r2SCAN+rVV10 predicts that Zr2PSe2 (R-3m) has an ε2 at 0.5 eV excluding the intraband (Drude) term of 1.2, an ε2 at 0.75 eV excluding the intraband (Drude) term of 9.8, an ε2 at 1 eV excluding the intraband (Drude) term of 9.6, an ε2 at 1.25 eV excluding the intraband (Drude) term of 8.3, an ε2 at 1.5 eV excluding the intraband (Drude) term of 7.2 and an ε2 at 2 eV excluding the intraband (Drude) term of 9.5.

r²SCAN predicts that Ti5Ir3 (P4/mmm) has an ε2 at 3 eV excluding the intraband (Drude) term of 20 and an ε2 at 5 eV excluding the intraband (Drude) term of 13.

r2SCAN+rVV10 gives La2GeS (R-3m) an ε2 at 3 eV excluding the intraband (Drude) term of 7.3 and an ε2 at 5 eV excluding the intraband (Drude) term of 7.2.

r²SCAN predicts that Hf3PtN (Cmcm) has an ε2 at 3 eV excluding the intraband (Drude) term of 9.5 and an ε2 at 5 eV excluding the intraband (Drude) term of 9.4.

r²SCAN predicts that Y2MgMnC (P4/mmm) has an ε2 at 0.5 eV excluding the intraband (Drude) term of 62, an ε2 at 0.75 eV excluding the intraband (Drude) term of 45, an ε2 at 1 eV excluding the intraband (Drude) term of 27, an ε2 at 1.25 eV excluding the intraband (Drude) term of 15, an ε2 at 1.5 eV excluding the intraband (Drude) term of 14 and an ε2 at 2 eV excluding the intraband (Drude) term of 12.

r²SCAN gives Nb12SnSb3 (Pmmm) an ε2 at 3 eV excluding the intraband (Drude) term of 22 and an ε2 at 5 eV excluding the intraband (Drude) term of 9.2.

r²SCAN gives Y2Ir2Al (C2/c) an ε2 at 0.5 eV excluding the intraband (Drude) term of 63, an ε2 at 0.75 eV excluding the intraband (Drude) term of 42, an ε2 at 1 eV excluding the intraband (Drude) term of 33, an ε2 at 1.25 eV excluding the intraband (Drude) term of 29, an ε2 at 1.5 eV excluding the intraband (Drude) term of 24 and an ε2 at 2 eV excluding the intraband (Drude) term of 16.

r²SCAN gives Ca6PdPt5 (Cmmm) an ε2 at 3 eV excluding the intraband (Drude) term of 4.8 and an ε2 at 5 eV excluding the intraband (Drude) term of 3.8.

r2SCAN+rVV10 predicts that Ag5Te3 (I4/mcm) has an ε2 at 0.5 eV excluding the intraband (Drude) term of 3.9, an ε2 at 0.75 eV excluding the intraband (Drude) term of 1.8, an ε2 at 1 eV excluding the intraband (Drude) term of 1.3, an ε2 at 1.25 eV excluding the intraband (Drude) term of 1.5, an ε2 at 1.5 eV excluding the intraband (Drude) term of 3.8 and an ε2 at 2 eV excluding the intraband (Drude) term of 11.

r²SCAN gives ZrTaRh2 (Amm2) an ε2 at 0.5 eV excluding the intraband (Drude) term of 57, an ε2 at 0.75 eV excluding the intraband (Drude) term of 47, an ε2 at 1 eV excluding the intraband (Drude) term of 31, an ε2 at 1.25 eV excluding the intraband (Drude) term of 29, an ε2 at 1.5 eV excluding the intraband (Drude) term of 26 and an ε2 at 2 eV excluding the intraband (Drude) term of 23.

r²SCAN gives EuCo2Al9 (P6/mmm) an ε2 at 0.5 eV excluding the intraband (Drude) term of 12, an ε2 at 0.75 eV excluding the intraband (Drude) term of 18, an ε2 at 1 eV excluding the intraband (Drude) term of 24, an ε2 at 1.25 eV excluding the intraband (Drude) term of 24, an ε2 at 1.5 eV excluding the intraband (Drude) term of 27 and an ε2 at 2 eV excluding the intraband (Drude) term of 32.

r²SCAN gives YScRh (Pnma) an ε2 at 3 eV excluding the intraband (Drude) term of 15 and an ε2 at 5 eV excluding the intraband (Drude) term of 7.0.

r²SCAN predicts that CuAuSb (P4/nmm) has an ε2 at 0.5 eV excluding the intraband (Drude) term of 45, an ε2 at 0.75 eV excluding the intraband (Drude) term of 30, an ε2 at 1 eV excluding the intraband (Drude) term of 16, an ε2 at 1.25 eV excluding the intraband (Drude) term of 24, an ε2 at 1.5 eV excluding the intraband (Drude) term of 30 and an ε2 at 2 eV excluding the intraband (Drude) term of 27.

r²SCAN gives YCuAl3 (I4mm) an ε2 at 3 eV excluding the intraband (Drude) term of 18 and an ε2 at 5 eV excluding the intraband (Drude) term of 6.9.

r²SCAN predicts that AgCuSe4 (P2/c) has an ε2 at 3 eV excluding the intraband (Drude) term of 11 and an ε2 at 5 eV excluding the intraband (Drude) term of 5.6.

r²SCAN gives Sr2AuGa3Ge4 (P-4m2) an ε2 at 3 eV excluding the intraband (Drude) term of 18 and an ε2 at 5 eV excluding the intraband (Drude) term of 6.2.

r²SCAN gives GdAg2Si2 (I4/mmm) an ε2 at 0.5 eV excluding the intraband (Drude) term of 15, an ε2 at 0.75 eV excluding the intraband (Drude) term of 41, an ε2 at 1 eV excluding the intraband (Drude) term of 33, an ε2 at 1.25 eV excluding the intraband (Drude) term of 19, an ε2 at 1.5 eV excluding the intraband (Drude) term of 17 and an ε2 at 2 eV excluding the intraband (Drude) term of 17.

r²SCAN predicts that ScZr2NiIr2Al3 (Amm2) has an ε2 at 3 eV excluding the intraband (Drude) term of 16 and an ε2 at 5 eV excluding the intraband (Drude) term of 9.5.

r²SCAN predicts that Ca2NiZn (P21/m) has an ε2 at 0.5 eV excluding the intraband (Drude) term of 45, an ε2 at 0.75 eV excluding the intraband (Drude) term of 35, an ε2 at 1 eV excluding the intraband (Drude) term of 25, an ε2 at 1.25 eV excluding the intraband (Drude) term of 17, an ε2 at 1.5 eV excluding the intraband (Drude) term of 14 and an ε2 at 2 eV excluding the intraband (Drude) term of 14.

r²SCAN gives Hf3RhSi3 (Cmcm) an ε2 at 0.5 eV excluding the intraband (Drude) term of 47, an ε2 at 0.75 eV excluding the intraband (Drude) term of 55, an ε2 at 1 eV excluding the intraband (Drude) term of 41, an ε2 at 1.25 eV excluding the intraband (Drude) term of 34, an ε2 at 1.5 eV excluding the intraband (Drude) term of 26 and an ε2 at 2 eV excluding the intraband (Drude) term of 17.

r²SCAN predicts that MnNiZn2 (Fm-3m) has an ε2 at 3 eV excluding the intraband (Drude) term of 12 and an ε2 at 5 eV excluding the intraband (Drude) term of 5.3.

r²SCAN gives Ta3Mo5 (Immm) an ε2 at 0.5 eV excluding the intraband (Drude) term of 40, an ε2 at 0.75 eV excluding the intraband (Drude) term of 45, an ε2 at 1 eV excluding the intraband (Drude) term of 38, an ε2 at 1.25 eV excluding the intraband (Drude) term of 34, an ε2 at 1.5 eV excluding the intraband (Drude) term of 33 and an ε2 at 2 eV excluding the intraband (Drude) term of 25.

r²SCAN predicts that Y3Rh2AgIn3 (P-62m) has an ε2 at 0.5 eV excluding the intraband (Drude) term of 41, an ε2 at 0.75 eV excluding the intraband (Drude) term of 33, an ε2 at 1 eV excluding the intraband (Drude) term of 33, an ε2 at 1.25 eV excluding the intraband (Drude) term of 28, an ε2 at 1.5 eV excluding the intraband (Drude) term of 24 and an ε2 at 2 eV excluding the intraband (Drude) term of 18.

r²SCAN predicts that NbV2B6 (P6/mmm) has an ε2 at 0.5 eV excluding the intraband (Drude) term of 59, an ε2 at 0.75 eV excluding the intraband (Drude) term of 56, an ε2 at 1 eV excluding the intraband (Drude) term of 45, an ε2 at 1.25 eV excluding the intraband (Drude) term of 30, an ε2 at 1.5 eV excluding the intraband (Drude) term of 22 and an ε2 at 2 eV excluding the intraband (Drude) term of 17.

r2SCAN+U predicts that Ba4Ta3VO12 (Im-3m) has an ε2 at 0.5 eV excluding the intraband (Drude) term of 0.56, an ε2 at 0.75 eV excluding the intraband (Drude) term of 0.02, an ε2 at 1 eV excluding the intraband (Drude) term of 0.01, an ε2 at 1.25 eV excluding the intraband (Drude) term of 0.23, an ε2 at 1.5 eV excluding the intraband (Drude) term of 3.9 and an ε2 at 2 eV excluding the intraband (Drude) term of 0.96.

r²SCAN gives BaSrCuGeSi2 (Fmmm) an ε2 at 0.5 eV excluding the intraband (Drude) term of 10, an ε2 at 0.75 eV excluding the intraband (Drude) term of 10, an ε2 at 1 eV excluding the intraband (Drude) term of 19, an ε2 at 1.25 eV excluding the intraband (Drude) term of 12, an ε2 at 1.5 eV excluding the intraband (Drude) term of 13 and an ε2 at 2 eV excluding the intraband (Drude) term of 13.

r²SCAN predicts that Au5Zn4Ga (P4/mmm) has an ε2 at 0.5 eV excluding the intraband (Drude) term of 95, an ε2 at 0.75 eV excluding the intraband (Drude) term of 39, an ε2 at 1 eV excluding the intraband (Drude) term of 21, an ε2 at 1.25 eV excluding the intraband (Drude) term of 18, an ε2 at 1.5 eV excluding the intraband (Drude) term of 19 and an ε2 at 2 eV excluding the intraband (Drude) term of 18.

r²SCAN gives Fe3Ni4Al (I4/mmm) an ε2 at 0.5 eV excluding the intraband (Drude) term of 37, an ε2 at 0.75 eV excluding the intraband (Drude) term of 28, an ε2 at 1 eV excluding the intraband (Drude) term of 23, an ε2 at 1.25 eV excluding the intraband (Drude) term of 20, an ε2 at 1.5 eV excluding the intraband (Drude) term of 20 and an ε2 at 2 eV excluding the intraband (Drude) term of 25.

r²SCAN predicts that YZrRuIr (F-43m) has an ε2 at 0.5 eV excluding the intraband (Drude) term of 79, an ε2 at 0.75 eV excluding the intraband (Drude) term of 52, an ε2 at 1 eV excluding the intraband (Drude) term of 47, an ε2 at 1.25 eV excluding the intraband (Drude) term of 41, an ε2 at 1.5 eV excluding the intraband (Drude) term of 27 and an ε2 at 2 eV excluding the intraband (Drude) term of 15.

r²SCAN predicts that Pd6Au5Al (Cmmm) has an ε2 at 3 eV excluding the intraband (Drude) term of 9.5 and an ε2 at 5 eV excluding the intraband (Drude) term of 4.9.

r2SCAN+rVV10 gives Ni2Te3 (R-3m) an ε2 at 0.5 eV excluding the intraband (Drude) term of 82, an ε2 at 0.75 eV excluding the intraband (Drude) term of 59, an ε2 at 1 eV excluding the intraband (Drude) term of 49, an ε2 at 1.25 eV excluding the intraband (Drude) term of 35, an ε2 at 1.5 eV excluding the intraband (Drude) term of 30 and an ε2 at 2 eV excluding the intraband (Drude) term of 16.

r²SCAN gives Ca4RhAu (P4/mmm) an ε2 at 3 eV excluding the intraband (Drude) term of 5.3 and an ε2 at 5 eV excluding the intraband (Drude) term of 3.7.